Simulation summary

When K$_2$NbO$_4$H (No. 7) is calculated with r²SCAN, the volumetric mass density is 3.53 g/cm^3 and the cohesive energy (E$_{coh}$) is 5.00 eV atom⁻¹.